Calculations on Al2SSe2 (I41md, tetragonal) (P = 2 GPa) with MN12-SX yield a calculated band gap of 3.40 eV.
Calculations on RuSnSr3O7 (I4mm, tetragonal) with DFT (r2SCAN) yield a sizes of spin moments (with spin-orbit coupling, Ru) of 1.15 μB and a net spin moment (with spin-orbit coupling) of 2.03 μB per formula unit.
Calculations on Cm5Ru2O12 (C2/m, monoclinic) with hybrid DFT (HSE06) yield a calculated band gap of 1.71 eV.
With M06-HF, we obtain for ZnSr2O3 (Immm, orthorhombic) a calculated band gap of 8.72 eV.
With DFT (r2SCAN), we obtain for elpasolite-type N2H8NaAlF6 an elastic constant (C11) of 65.4 GPa, an elastic constant (C12) of 36.3 GPa and an elastic constant (C44) of 21.5 GPa.
Calculations on orthorhombic lanthanum indium oxide (Pnma, orthorhombic) (using the r²SCAN-relaxed structure) with G0W0 from r2SCAN yield a calculated band gap of 4.70 eV.
With DFT-PBEsol, we obtain for W3Mo2 (Fmmm) (-0.75% uniaxial strain along [001]) (remark: doubtful) an energy relative to the unstrained cell of 1.025 meV/atom.
With hybrid DFT (HSE06), we obtain for Cs2Zr7CCl18 (R-3) a sizes of the largest moments within atomic spheres (Zr) of 0.57 μB.